DFT results

With r²SCAN, we obtain for orthorhombic Li$_2$Nd$_2$Ge$_3$ in Cmcm an unscreened plasma energy of the conduction electrons of 2.05 eV, a lowest bare plasma energy over all polarisations of 1.44 eV, an energy of the lowest-lying plasmon of 14.55 eV, a solar absorptance of an opaque sample of 52 %, a luminous transmittance of a 10 nm thick film of 24 % and a hyperbolic bandwidth of 0.00 eV.

With r2SCAN+rVV10, we obtain for monoclinic Ba$_3$Au$_4$P$_2$ in C2/m an unscreened plasma energy of the conduction electrons of 3.36 eV, a lowest bare plasma energy over all polarisations of 0.68 eV, an energy of the lowest-lying plasmon of 11.08 eV, a solar absorptance of an opaque sample of 59 %, a luminous transmittance of a 10 nm thick film of 35 % and a hyperbolic bandwidth of 0.76 eV.

Calculations on Ti4MnBe3 in P4/mmm with r²SCAN yield an unscreened plasma energy of the conduction electrons of 2.71 eV, a lowest bare plasma energy over all polarisations of 1.54 eV, an energy of the lowest-lying plasmon of 7.41 eV, a solar absorptance of an opaque sample of 45 %, a luminous transmittance of a 10 nm thick film of 16 % and a hyperbolic bandwidth of 0.00 eV.

Calculations on monoclinic HfAgAu$_6$ in C2/m with r²SCAN yield an unscreened plasma energy of the conduction electrons of 4.83 eV, a lowest bare plasma energy over all polarisations of 4.45 eV, a −Re(ε)/Im(ε) at a wavelength of 633 nm of 0.14, a solar absorptance of an opaque sample of 39 %, a luminous transmittance of a 10 nm thick film of 25 % and a hyperbolic bandwidth of 0.00 eV.

With r²SCAN, we obtain for tetragonal La$_2$HfIr$_4$Ge$_3$ in P-4m2 an unscreened plasma energy of the conduction electrons of 3.07 eV, a lowest bare plasma energy over all polarisations of 2.38 eV, an energy of the lowest-lying plasmon of 15.34 eV, a solar absorptance of an opaque sample of 52 %, a luminous transmittance of a 10 nm thick film of 31 % and a hyperbolic bandwidth of 0.00 eV.

With r²SCAN, we obtain for tetragonal PdAg$_2$Zn in P4/mmm an unscreened plasma energy of the conduction electrons of 6.18 eV, a lowest bare plasma energy over all polarisations of 4.78 eV, a −Re(ε)/Im(ε) at a wavelength of 633 nm of 0.72, a solar absorptance of an opaque sample of 31 %, a luminous transmittance of a 10 nm thick film of 32 % and a hyperbolic bandwidth of 0.00 eV.

Calculations on monoclinic Y$_6$P$_3$TeSe$_2$ in C2/m with r²SCAN yield an unscreened plasma energy of the conduction electrons of 3.94 eV, a lowest bare plasma energy over all polarisations of 3.05 eV, an energy of the lowest-lying plasmon of 1.72 eV, a width of the transparency window above the plasmon of 0.00 eV, a solar absorptance of an opaque sample of 59 % and a luminous transmittance of a 10 nm thick film of 70 %.

With r²SCAN, we obtain for Ag2GaAl4 in R-3m an unscreened plasma energy of the conduction electrons of 8.11 eV, a lowest bare plasma energy over all polarisations of 7.00 eV, an energy of the lowest-lying plasmon of 13.16 eV, a −Re(ε)/Im(ε) at a wavelength of 633 nm of 1.1, a solar absorptance of an opaque sample of 18 % and a luminous transmittance of a 10 nm thick film of 12 %.

With r²SCAN, we obtain for tetragonal Sc$_2$Mg$_2$AuCd$_3$ in P-4m2 an unscreened plasma energy of the conduction electrons of 4.71 eV, a lowest bare plasma energy over all polarisations of 4.47 eV, an energy of the lowest-lying plasmon of 10.26 eV, a −Re(ε)/Im(ε) at a wavelength of 633 nm of 0.25, a solar absorptance of an opaque sample of 41 % and a luminous transmittance of a 10 nm thick film of 40 %.

Calculations on monoclinic Hf$_4$AlSi$_4$ in C2/m with r²SCAN yield an unscreened plasma energy of the conduction electrons of 3.42 eV, a lowest bare plasma energy over all polarisations of 3.08 eV, an energy of the lowest-lying plasmon of 18.43 eV, a solar absorptance of an opaque sample of 45 %, a luminous transmittance of a 10 nm thick film of 24 % and a hyperbolic bandwidth of 0.00 eV.

Calculations on tetragonal Sr$_2$PdAlO$_6$ in I4/m with r²SCAN yield an unscreened plasma energy of the conduction electrons of 1.92 eV, a lowest bare plasma energy over all polarisations of 1.83 eV, an energy of the lowest-lying plasmon of 0.92 eV, a width of the transparency window above the plasmon of 0.00 eV, a solar absorptance of an opaque sample of 77 % and a luminous transmittance of a 10 nm thick film of 69 %.

Calculations on orthorhombic CaRhGa$_2$ in Cmcm with r²SCAN yield an unscreened plasma energy of the conduction electrons of 5.11 eV, a lowest bare plasma energy over all polarisations of 3.45 eV, an energy of the lowest-lying plasmon of 13.81 eV, a −Re(ε)/Im(ε) at a wavelength of 633 nm of 0.74, a solar absorptance of an opaque sample of 37 % and a luminous transmittance of a 10 nm thick film of 42 %.

With r²SCAN, we obtain for orthorhombic Mg$_2$CuAu$_3$ in Cmmm an unscreened plasma energy of the conduction electrons of 7.75 eV, a lowest bare plasma energy over all polarisations of 7.56 eV, a −Re(ε)/Im(ε) at a wavelength of 633 nm of 1.4, a solar absorptance of an opaque sample of 18 %, a luminous transmittance of a 10 nm thick film of 27 % and a hyperbolic bandwidth of 0.00 eV.

With r²SCAN, we obtain for Sc3Ru5Si2 in P4/mbm an unscreened plasma energy of the conduction electrons of 3.48 eV, a lowest bare plasma energy over all polarisations of 2.86 eV, an energy of the lowest-lying plasmon of 20.17 eV, a solar absorptance of an opaque sample of 47 %, a luminous transmittance of a 10 nm thick film of 28 % and a hyperbolic bandwidth of 0.00 eV.

With r²SCAN, we obtain for Ru2HfIn in Fm-3m an unscreened plasma energy of the conduction electrons of 4.16 eV, an energy of the lowest-lying plasmon of 13.96 eV, a solar absorptance of an opaque sample of 49 %, a luminous transmittance of a 10 nm thick film of 27 % and a mean imaginary part of the interband dielectric function from 800 to 2500 nm of 19.

Calculations on orthorhombic Ca$_2$AuIn$_3$ in Pmm2 with r²SCAN yield an unscreened plasma energy of the conduction electrons of 4.96 eV, a lowest bare plasma energy over all polarisations of 3.38 eV, an energy of the lowest-lying plasmon of 11.18 eV, a −Re(ε)/Im(ε) at a wavelength of 633 nm of 0.41, a solar absorptance of an opaque sample of 36 % and a luminous transmittance of a 10 nm thick film of 27 %.